Q: What does GGA-PBEsol give for Fe$_{2}$CoNi$_{9}$ in P4/mmm?
A: The cell volume (12 atoms) is 126.2 Å³.

Task: estimate the LDA result for Ni$_{3}$Sn in I4/mmm.
Answer: unit-cell volume (Z = 2) 96.55 Å³

Task: estimate the r2SCAN+rVV10 result for PdV$_{2}$S$_{2}$Se$_{4}$ in C2/m.
Answer: unit cell volume (Z = 2) 347.1 Å³ and volume per atom 19.28 Å³

Task: estimate the r²SCAN result for Ti$_{3}$Tc$_{2}$Sn in P4/mmm.
Answer: unit cell volume (6 atoms) 96.60 Å³

Q: What does r²SCAN give for Ti$_{2}$MoSn in Fm$\bar{3}$m?
A: The volume of the unit cell (Z = 4) is 272.2 Å³ and the volume per atom is 17.01 Å³.

Q: What does Stillinger-Weber (force field) give for Cd5S4Te in I-4m2?
A: The volume of the unit cell is 529.3 Å³, the number of formula units Z is 2 and the volume per atom is 26.46 Å³.

Task: estimate the SevenNet-l3i5+D3(BJ) (machine-learned potential) result for Sb$_{2}$Se$_{2}$Te in R3m.
Answer: unit cell volume (hexagonal axes) 415.0 Å³ and number of atoms in the cell 15

Q: What does GGA-PBE give for Be$_{4}$AlPS$_{4}$ in P2$_{1}$?
A: The volume of the unit cell (20 atoms) is 315.0 Å³ and the volume per atom is 15.75 Å³.

Q: What does SCAN+rVV10 give for CaMg$_{3}$La$_{2}$Pt$_{4}$ in C222?
A: The volume of the unit cell is 432.8 Å³ and the number of formula units Z is 2.

Q: What does r²SCAN give for Th$_{2}$TlC$_{2}$Te$_{2}$ in C2/m?
A: The cell volume V (Z = 2) is 370.9 Å³.

Q: What does r²SCAN give for ordered CdSe$_{0.125}$Te$_{0.875}$ in P$\bar{4}$2m?
A: The conventional cell volume is 550.3 Å³ and the number of atoms in the cell is 16.

Task: estimate the HISS result for NbTiCN in P2/m.
Answer: volume of the conventional unit cell 80.82 Å³ and number of atoms in the cell 8

Task: estimate the HISS result for Cu$_{2}$Sc$_{2}$S$_{3}$Te in C2.
Answer: unit cell volume 318.8 Å³, number of formula units Z 2 and volume per atom 19.93 Å³

Task: estimate the r²SCAN result for AgIn(SeO$_{4}$)$_{2}$ in C2/m.
Answer: cell volume (24 atoms) 350.2 Å³

Q: What does PET-OMat-S (machine-learned potential) give for V$_{4}$Mo$_{2}$N$_{3}$ in C2?
A: The cell volume (Z = 2) is 201.0 Å³.

Task: estimate the r²SCAN result for Cd$_{3}$ZnS$_{2}$Se$_{2}$ in Pmm2.
Answer: unit cell volume (8 atoms) 203.9 Å³

Task: estimate the GGA-PBEsol result for RuCd$_{2}$ in P4/mmm.
Answer: cell volume V 61.85 Å³ and number of atoms in the cell 3

Task: estimate the GGA-PBEsol result for TiGaB in P$\bar{6}$m2.
Answer: cell volume (Z = 1) 35.82 Å³

Task: estimate the r²SCAN result for CaTiCl$_{5}$ in C2/c.
Answer: unit cell volume (28 atoms) 752.0 Å³ and volume per atom 26.86 Å³

Q: What does HSE06 give for Mg2TiO4 in Imma?
A: The unit cell volume (56 atoms) is 597.2 Å³ and the volume per atom is 10.66 Å³.

Q: What does r²SCAN give for Li$_{6}$CuSi$_{2}$ in P$\bar{3}$m1?
A: The volume of the unit cell (9 atoms) is 125.1 Å³.

Q: What does MACE-MPA-0 (machine-learned potential) give for MnCoPtNi in P-1?
A: The cell volume is 51.43 Å³ and the number of atoms in the cell is 4.

Q: What does rVV10 give for Pb2Se3 in R-3m?
A: The unit-cell volume (hexagonal axes) is 434.0 Å³ and the number of formula units Z is 3.

Q: What does N12 give for ordered Ge$_{0.4375}$Sn$_{0.5625}$ in P3m1?
A: The volume of the unit cell is 473.4 Å³ and the number of atoms in the cell is 16.